First-principles data

compound  space group  system  method  remark  result
CoSbS3  Pnma, orthorhombic  Co self-interstitial (Co_i), in the growth that favours it most  r2SCAN with HSE06 band edges  further charges may be stable  formation energy (EF = Eg/2) 1.33 eV
C13H18F3NO4  P21, monoclinic  -  r2SCAN+rVV10  -  electron occupation of the 2p subshell per carbon atom 2.6; VBM-referenced center of mass of the occupied C 2p partial DOS -4.91 eV; electron occupation of the 1s subshell per hydrogen atom 0.7; VBM-referenced center of mass of the occupied H 1s partial DOS -4.84 eV; electron occupation of the 2p subshell per oxygen atom 4.6; VBM-referenced center of mass of the occupied O 2p partial DOS -3.30 eV
MgPSe3 (0001)/gallium antimonide (110)  -  -  r2SCAN+rVV10 with HSE06 band edges  -  band offset VBM(MgPSe3) − VBM(GaSb) -1.97 eV; band offset CBM(MgPSe3) − CBM(GaSb) 0.42 eV
ordered Hf0.5Zr0.5Si  P21/m, monoclinic  -  r²SCAN  -  resistivity–mean free path product along the worst axis 34.9 ×10⁻¹⁶ Ω m²
amorphous Ge25Ga20As6Se49  -  -  r2SCAN+rVV10  a learned potential made the glass; this method failed its lab check; its conductivities tend to be low  vibrational thermal conductivity at 100 K in the Allen–Feldman model 0.191 W/m-K; vibrational thermal conductivity at 150 K in the Allen–Feldman model 0.208 W/m-K; vibrational thermal conductivity at 200 K in the Allen–Feldman model 0.216 W/m-K; vibrational thermal conductivity at 250 K in the Allen–Feldman model 0.220 W/m-K; vibrational thermal conductivity at 400 K in the Allen–Feldman model 0.224 W/m-K; vibrational thermal conductivity at 500 K in the Allen–Feldman model 0.225 W/m-K
La3SiO2N3  Fmm2, orthorhombic  -  r²SCAN  -  electron effective mass along the b axis 0.81 m0; conduction-band effective mass along a 1.5 m0; me* along c 2.3 m0
ZrWCoSi2  I-4m2, tetragonal  -3% biaxial strain in the (110) plane  r²SCAN  -  frequency of the lowest Γ-point optical mode (negative values denote imaginary frequencies) 119.0 cm-1
Ba2As  I4/mmm, tetragonal  Sn at the As position (Sn_As), 1 in 10  PBEsol  -  substitution energy 1.06 eV
EuAsO4  I41/amd, tetragonal  -  r²SCAN  -  log-log slope of magnetic moment versus volume 0.20; bulk modulus 119 GPa
ordered BaCuSb0.5P0.5  P-6m2, hexagonal  -  r2SCAN+rVV10  -  absolute value of the nuclear quadrupole coupling constant of antimony 52.7 MHz; Sb NQR frequency ν_NQR (highest line) 15.8 MHz; Vzz(P) -4.87 ×10²¹ V/m²; P-site field-gradient asymmetry parameter 0.00
CsCl-type ThSe  -  -  r²SCAN  -  stiffness matrix element C11 208 GPa; stiffness matrix element C12 46.0 GPa; stiffness matrix element C44 40.8 GPa
MoPd5  Cmmm, orthorhombic  -  EAM (force field)  -  frequency of the lowest Γ-point optical mode (negative values denote imaginary frequencies) 108.0 cm-1